Computed values

Calculations on Te on Sb's site in wurtzite GaSb (P63mc) (in the growth that favours it most) with r²SCAN+rVV10 with HSE06 band edges yield a formation energy with Fermi level at valence band top (charge +1) of 0.26 eV, a formation energy with Fermi level at valence band top (charge 0) of 0.99 eV and a formation energy with Fermi level at valence band top (charge -1) of 2.36 eV.
With r2SCAN, we obtain for ZnPd (C2/m) a resistivity times mean free path along worst axis of 13.8 ×10⁻¹⁶ Ω m².
With r2SCAN, we obtain for LuAgSn (P-62m) an absorption of a small sphere in water (400 to 700 nm) of 11 μm²/μm³ and an absorption of a small sphere in water (700 to 1350 nm) of 3.7 μm²/μm³.
Calculations on the point defect K_Au in AuK5P2 (P63/mmc) (in the growth that favours it most) with r²SCAN+rVV10 with HSE06 band edges (remark: further charges may be stable) yield a formation energy with Fermi level at valence band top (charge 0) of 0.93 eV and a formation energy with Fermi level at valence band top (charge -1) of 2.81 eV.
With r2SCAN, we obtain for BaSrAu4 (Immm) a nearest neighbours (Au–Au) of 2.77 Å, a nearest neighbours (Sr–Au) of 3.37 Å and a nearest neighbours (Ba–Au) of 3.41 Å.
Calculations on V4MgO10 (Pmm2) with r²SCAN+U yield an energy of formation of -2.43 eV per atom.
With r2SCAN, we obtain for Cu7Zn2Al2 (Imm2) an electrons per atom (filled shells, Cu 3d) of 9.8, a band centre from the Fermi level (filled shells, Cu 3d) of -3.36 eV, an electrons per atom (filled shells, Zn 3d) of 10, a band centre from the Fermi level (filled shells, Zn 3d) of -7.77 eV, an electrons per atom (filled shells, Al 3p) of 3.0 and a band centre from the Fermi level (filled shells, Al 3p) of -3.69 eV.
With r2SCAN, we obtain for Pt2AuGa4 (C2/m) a states at the Fermi level per eV per atom of its element (Pt 5d) of 0.21, a states at the Fermi level per eV per atom of its element (Au 5d) of 0.080, a states at the Fermi level per eV per atom of its element (Ga 4s) of 0.073 and a states at the Fermi level per eV per atom of its element (Ga 4p) of 0.36.
Calculations on SrAl4O7 (110) (C2/c) on MnSe (100) (Fm-3m) with r²SCAN+rVV10 with HSE06 band edges yield a valence offset (film less substrate) of -3.18 eV and a conduction offset (film less substrate) of 0.214 eV.
Calculations on the Pt (111)/C54-type TiSi2 (010) interface with r²SCAN+rVV10 (remark: this method failed its lab check) yield a work of separation of 4.29 J/m² and a contact angle of 0 degrees.
With r²SCAN with HSE06 band edges, we obtain for the point defect K_i in KSnO5P (Pna21) (remark: further charges may be stable) a unpaired electrons (charge +1) of 0.00 and a unpaired electrons (charge 0) of 1.
With HSE06 with spin–orbit coupling, we obtain for electron carriers in Sr2Sb2O2Se3 (C2/m) a highest power factor over relaxation time (300 K) of 13 ×10¹⁰ W/(m K² s), a highest power factor over relaxation time (600 K) of 36 ×10¹⁰ W/(m K² s) and a highest power factor over relaxation time (900 K) of 58 ×10¹⁰ W/(m K² s).
Calculations on neptunium sesquitelluride (R-3m) with r²SCAN+rVV10 yield a bulk modulus of 25 GPa.
Calculations on Al2ZnAu5 (C2/c) with r2SCAN yield a field gradient Vzz (Zn) of -7.97 ×10²¹ V/m², a field gradient's asymmetry (Zn) of 0.65, a quadrupole coupling size (Zn) of 23.5 MHz, a highest NQR line (Zn) of 6.60 MHz, a field gradient Vzz (Al) of 1.22 ×10²¹ V/m² and a field gradient's asymmetry (Al) of 0.97.
Calculations on a-Co–Fe–B (70 at.% Co, 6 at.% Fe and 24 at.% B) with r2SCAN (remark: a learned potential made the glass; this method failed its lab check) yield a vibrational thermal conductivity at 300 K of 0.90 W/(m K).
With r2SCAN, we obtain for Sr2Zn6Sn3 (P-62m) a colour CIELAB (L*) of 80, a colour CIELAB (a*) of -4, a colour CIELAB (b*) of -5 and a colour CIELAB (C*) of 6.
With GW (G₀W₀@r²SCAN), we obtain for sodium dichromate (P-1) a computed band gap of 5.27 eV.
Calculations on RaPuO4(OH)·H2O (P-1) with r2SCAN yield a sizes of spin moments (with spin-orbit coupling, Pu) of 0.90 μB.
With r2SCAN, we obtain for Ga2Co4Sc9Si (P4/mmm) a shear modulus of 52 GPa and a Young's modulus of 130 GPa.
With r²SCAN shifted to the HSE06 gap, we obtain for RuBiBaO6 (P312) a refractive index at long wavelengths of 2.31, an electronic permittivity of 5.36, a refractive index at 589 nm of 2.78, a birefringence at long wavelengths of 0.349, a birefringence at 589 nm of 0.857 and an onset of direct absorption at 1 per μm of 2.18 eV.
Calculations on spinel MgY2S4 (Fd-3m) (at 600 K) with r2SCAN yield a frequency below which heat is carried (50%) of 45 cm-1 and a frequency below which heat is carried (90%) of 113 cm-1.
Calculations on KMnIrP2 (I-4m2) with r2SCAN yield a nearest neighbours (Ir–P) of 2.33 Å, a nearest neighbours (Mn–P) of 2.33 Å and a nearest neighbours (K–P) of 3.40 Å.
With r2SCAN, we obtain for aluminum arsenide (P42/mnm) a density of 3.533 g/cm³, a mean distance to the nearest neighbour of 2.441 Å, a lattice constant a of 6.891 Å, a lattice constant c of 4.034 Å and a mean distance from the As site to its 4 nearest neighbours of 2.458 Å. As measured, AlAs (F-43m) has a density of 3.7 g/cm³.
With HISS, we obtain for Al4Ru2Ti3Sc3 (I4/mmm) (+6.75% shear strain between [100] and [001]) a density of states within about 0.4 eV of the Fermi level of 0.455 states/eV per atom, an energy relative to the unstrained cell of 24.48 meV/atom and a shear stress of 7.158 GPa.